Computed values

W2MoO9 (tungsten molybdenum oxide) (space group P-3m1), +1.6% uniaxial strain along [0001] by DFT-PBEsol => volume 13.8 Å³/atom
LaTeI (space group Pmmn) by r2SCAN+rVV10 => net magnetic moment 0.00 μB/atom
Na4FeO5 (sodium iron oxide) (space group P-1) by r2SCAN+U => volume 12.1 Å³/atom
CaCO3 (space group Pna21) by DFT (r2SCAN) => density 2.76 g/cm³, energy above competing phases 53 meV/atom, cohesive energy 6.02 eV/atom; vs expt.: CaCO3 (R-3c): cohesive energy = 2849.3 kJ/mol (298 K, enthalpy of atomisation at 298.15 K); CaCO3 (calcite, R-3c): density = 2.72 g/cm³ (specific gravity)
CsCl-type ScCd by PET-MAD-S 1.6 (machine-learned potential) => longitudinal speed of sound in a polycrystal 4.349 km/s, transverse speed of sound in a polycrystal 2.439 km/s, elastic Debye temperature 288.2 K
Sc3NbH8 (space group Pm-3m) by DFT (r2SCAN) => volume 8.6 Å³/atom
Zn2ThSe4 (zinc thorium selenide) (space group Cccm) by r2SCAN+rVV10, from the elastic constants => longitudinal sound speed of a polycrystal 4.08 km/s, shear sound speed of a polycrystal 2.28 km/s, Debye temperature from the elastic constants 262 K
intermetallic Na5Mg (space group P-62m) by DFT-PBEsol => bulk modulus 11 GPa
PtIr3S6 (platinum iridium sulfide) (space group Pc) by DFT (r2SCAN) => bulk modulus 177 GPa
Ac2CoMnO6 (actinium cobalt manganese oxide) (space group C2/m), transition: Curie by r2SCAN+U fit to orders => Curie-Weiss temperature by the fit to orders 470 K, magnon bandwidth by the fit to orders 184 meV, spin-wave stiffness by the fit to orders 116 meV Å²
intermetallic Li7Sn (space group Im-3m) by DFT-PBE => volume 18.7 Å³/atom
L10 PtZn by DFT (r2SCAN) => formation energy -0.63 eV/atom
CsFeSe2 (cesium iron selenide) (space group Immm) by r2SCAN+rVV10 => density 4.59 g/cm³, energy above competing phases -64 meV/atom, cohesive energy 3.75 eV/atom
intermetallic MnFe5 (space group C2/m), (100)-oriented surface, 3.4 Å film by DFT-PBEsol => density of states within about 0.2 eV of the Fermi level 1.416 states/eV per atom, spin polarisation near the Fermi level -2.74 %, largest spin moment on one atom 2.593 μB
WMoGe2Si2 (space group P4mm) by DFT-PBEsol => bulk modulus 205 GPa
RuIr (space group P4/mmm) by DFT-PBE => density of states within about 0.4 eV of the Fermi level 0.972 states/eV per atom, energy of mixing from Ir and Ru in the Fm-3m structure -92.23 meV/atom